Computed values

- CoPtSe₄ in C2/m: PBEsol+DMFT γ 3.822 mJ/(mol K²)
- HfFeIrIn in F-43m: PBEsol+DMFT γ 2.764 mJ/(mol K²)
- SrCo₂B₂ in Fddd: PBEsol+DMFT γ 3.775 mJ/(mol K²)
- NbCrN in P4/nmm, -0.8% isotropic strain within the (100) plane: PBEsol+DMFT γ 3.096 mJ/(mol K²)
- Pt₃Ni₅ in I-4m2: PBEsol+DMFT γ 64.968 mJ/(mol K²)
- La₄Ni₈AgPdSb₆ in I-42m: PBEsol+DMFT γ 32.82 mJ/(mol K²)
- HfTiCu, (110) film, about 11 Å thick, with Au for the outermost Cu: PBEsol+DMFT γ 11.334 mJ/(mol K²)
- TiAgGa in P6₃/mmc: PBEsol+DMFT γ 10.677 mJ/(mol K²)
- FeSi-type chromium monogermanide (CrGe), external pressure of 3 GPa: PBEsol+DMFT γ 12.214 mJ/(mol K²)
- LaNi₂BiAs(100) surface in P4/nmm, 4.4-Å-thick slab: PBEsol+DMFT γ 8.180 mJ/(mol K²)
- VMoS₃Se in P1: PBEsol+DMFT γ 9.078 mJ/(mol K²)
- Ni₆ZnSn in P-6m2: PBEsol+DMFT γ 51.960 mJ/(mol K²)
- VMo₃S₇Te in P3m1: PBEsol+DMFT γ 12.44 mJ/(mol K²)
- Ba₄Mo₂S₇O in C2/m: PBEsol+DMFT γ 43.96 mJ/(mol K²)
- Co2Cu5 in R-3m: PBEsol+DMFT γ 35.287 mJ/(mol K²)
- CoPt3 in I4/mmm: PBEsol+DMFT γ 72.60 mJ/(mol K²)
- ZrNbCN in P2₁/m: PBEsol+DMFT γ 3.360 mJ/(mol K²)
- RuCoNiAl, (100) film, about 7 Å thick, with Ir for the outermost Al: PBEsol+DMFT γ 41.60 mJ/(mol K²)
- Zr₂TiIr₂In₃ in Amm2: PBEsol+DMFT γ 7.248 mJ/(mol K²)
- Sc₆RuGa₂(10-10) surface in P-62m, 6.6-Å-thick slab: PBEsol+DMFT γ 28.971 mJ/(mol K²)
- Y₂CoAl(110) surface in P4/mmm, 4.8-Å-thick slab: PBEsol+DMFT γ 14.336 mJ/(mol K²)
- Sr₂Cu₃S₅ in Immm: PBEsol+DMFT γ 9.90 mJ/(mol K²)
- Co₂AgAl₄ in R3m: PBEsol+DMFT γ 22.988 mJ/(mol K²)
- ZrNb₃Mo₃Al in R3: PBEsol+DMFT γ 10.184 mJ/(mol K²)
- Ti₆Al₂C(111) surface in Fm-3m, 4.7-Å-thick slab: PBEsol+DMFT γ 55.161 mJ/(mol K²)
- Pd₃InSn₂ in P-6m2: PBEsol+DMFT γ 5.844 mJ/(mol K²)
- BaNi₂Si₂ in C2/m: PBEsol+DMFT γ 4.880 mJ/(mol K²)
- Cu₂SiSe₄ in I-42m, +2.4% biaxial strain parallel to (110), zero out-of-plane strain: PBEsol+DMFT γ 15.400 mJ/(mol K²)
- CoInNi₄ in Pm: PBEsol+DMFT γ 92.22 mJ/(mol K²)
- Fe₂RuCo₅Ni₂ in Cm: PBEsol+DMFT γ 121.3 mJ/(mol K²)
- TiRh₂Al₃, (110)-oriented slab, ≈8-Å-thick layer with the outermost Al substituted by Ru, indices in the ordered crystal's lattice basis: PBEsol+DMFT γ 19.242 mJ/(mol K²)
- TiCoCu in I4mm, +0.8% isotropic strain within the (001) plane: PBEsol+DMFT γ 10.788 mJ/(mol K²)